DFT results

[DFT-HSE06] Sc2Cu4AlGa5 intermetallic (space group Cmmm, #65): E_form = -0.33 eV atom⁻¹
[r²SCAN+rVV10] Ba4AsP2 (space group I-42d): modulus of rigidity (G) = 14.6 GPa, E = 38.6 GPa, Poisson's ratio ν = 0.32, ρ = 4.86 g/cm³, bulk modulus B = 36.5 GPa, universal anisotropy index A^U = 0.71
[DFT-r2SCAN] Ti3Fe2Ag (space group P4/mmm): Bader partial charge averaged over Ti sites = 1.21 e, Bader partial charge averaged over Fe sites = -1.32 e, Bader partial charge averaged over Ag sites = -0.97 e
[a dielectric-dependent hybrid + spin-orbit coupling] La0.5Bi0.5Sc0.25Lu0.75O3/SrZr0.75Sn0.25O3 heterostructure on SrZr0.75Sn0.25O3(001): valence band offset of La0.5Bi0.5Sc0.25Lu0.75O3 with respect to SrZr0.75Sn0.25O3 = 1.195 eV, calculated band gap Eg of La0.5Bi0.5Sc0.25Lu0.75O3 = 3.934 eV, calculated band gap Eg of SrZr0.75Sn0.25O3 = 6.239 eV